Calculated properties

At the HSE06 hybrid DFT level, Sr4GeS5 (I4/m) shows a cell volume V of 522.8 Å³, a number of formula units Z of 2 and a volume per atom of 26.14 Å³.
At the r²SCAN+D3(BJ) level, SrO3 (Aea2) shows a cell volume V (Z = 4) of 225.1 Å³ and a volume per atom of 14.07 Å³.
At the PET-MAD-S 1.6 (machine-learned potential) level, Si4C3Sn (Pm) shows a cell volume V of 107.4 Å³, a number of atoms in the cell of 8 and a volume per atom of 13.42 Å³.
According to r2SCAN meta-GGA, In2Sn2O7 (Pnma) has a cell volume V (44 atoms) of 538.6 Å³ and a volume per atom of 12.24 Å³.
At the r2SCAN meta-GGA level, CdZn3O4 (P-4m2) shows a cell volume V of 103.1 Å³, a number of formula units Z of 1 and a volume per atom of 12.89 Å³.
At the PBE+D3(BJ) level, WMoS3Se (P3m1) shows a cell volume V of 107.5 Å³ and a number of atoms in the cell of 6.
According to PET-OMat-S (machine-learned potential), AgRh5Co6Al4 (Cm) has a cell volume V of 417.9 Å³ and a number of atoms in the cell of 32.
At the DFT (PBE) level, TaNi3 (Pmmn) shows a cell volume V (8 atoms) of 98.95 Å³ and a volume per atom of 12.37 Å³.
According to PET-OMat-S (machine-learned potential), AlScTa2O8 (P2) has a cell volume V of 133.6 Å³ and a number of formula units Z of 1.
According to MACE-MPA-0 (machine-learned potential), LaPdMnGe2 (F222) has a cell volume V of 393.4 Å³ and a number of atoms in the cell of 20.
At the PET-OMat-S+D3(BJ) (machine-learned potential) level, Te2Se (P63mc) shows a cell volume V (Z = 2) of 175.3 Å³.
According to PET-MAD-S 1.6 (machine-learned potential), Mo2AlRh (P4/mmm) has a cell volume V of 58.83 Å³, a number of formula units Z of 1 and a volume per atom of 14.71 Å³.
At the r2SCAN meta-GGA level, Sc5Ga2O2 (Imma) shows a cell volume V of 636.1 Å³, a number of atoms in the cell of 36 and a volume per atom of 17.67 Å³.
At the r²SCAN+rVV10 level, PoTe (P-3m1) shows a cell volume V (12 atoms) of 427.0 Å³.
According to PET-OMat-S+D3(BJ) (machine-learned potential), VSnS4 (P3m1) has a cell volume V of 119.7 Å³, a number of atoms in the cell of 6 and a volume per atom of 19.95 Å³.
According to r2SCAN meta-GGA, Ba2AgBiO6 (Fm-3m) has a cell volume V of 600.0 Å³ and a number of atoms in the cell of 40.
According to HSE06 hybrid DFT, Ca7Bi3O2 (I4/mmm) has a cell volume V of 611.4 Å³, a number of formula units Z of 2 and a volume per atom of 25.47 Å³.
According to DFT (PBEsol), BaSr7Zn4S12 (Pm) has a cell volume V of 568.0 Å³, a number of atoms in the cell of 24 and a volume per atom of 23.67 Å³.
At the r²SCAN+rVV10 level, Ca4O3(OH)2 (P-3m1) shows a cell volume V of 133.2 Å³ and a number of atoms in the cell of 11.
According to r2SCAN meta-GGA, HfNb3Co8Cu4 (Pm-3m) has a cell volume V (Z = 1) of 198.3 Å³.
At the MACE-MPA-0 (machine-learned potential) level, CdCoO2 (R-3m) shows a cell volume V (hexagonal axes) of 141.7 Å³, a number of atoms in the cell of 12 and a volume per atom of 11.81 Å³.
At the MACE-MPA-0 (machine-learned potential) level, RbC8 (P6/mmm) shows a cell volume V of 124.6 Å³ and a number of formula units Z of 1.
At the r2SCAN meta-GGA level, orthorhombic BaCu2S2 shows a cell volume V (20 atoms) of 384.6 Å³.
At the r2SCAN meta-GGA level, Rh3ZnAl2 (P-3m1) shows a cell volume V of 79.14 Å³ and a number of formula units Z of 1.